[r²SCAN+rVV10] In5P3S3 (Pmm2, orthorhombic): band centre from the valence band top (filled shells, S 3p) = -2.39 eV
[r²SCAN+rVV10] KBaUS4 (I4mm): band centre from the valence band top (filled shells, U 5f) = -0.99 eV, electrons per atom (filled shells, S 3p) = 4.7, band centre from the valence band top (filled shells, S 3p) = -1.94 eV
[r²SCAN+rVV10] CsPuH2Cl8 (P-1, triclinic): band centre from the valence band top (filled shells, H 1s) = -4.72 eV, electrons per atom (filled shells, Cl 3p) = 5.3, band centre from the valence band top (filled shells, Cl 3p) = -1.33 eV
[r²SCAN+rVV10] Rb3Cr2NpSe6 (rubidium chromium neptunium selenide) (C2/m, monoclinic): band centre from the valence band top (filled shells, Np 5f) = -0.57 eV, electrons per atom (filled shells, Se 4p) = 4.8, band centre from the valence band top (filled shells, Se 4p) = -2.93 eV
[r²SCAN+rVV10] CsGaSe3 (cesium gallium selenide) (P21/c, monoclinic): band centre from the valence band top (filled shells, Se 4p) = -2.25 eV
[r²SCAN+rVV10] C20H16Br2Fe2 (P21/c, monoclinic): band centre from the valence band top (filled shells, Br 4p) = -3.50 eV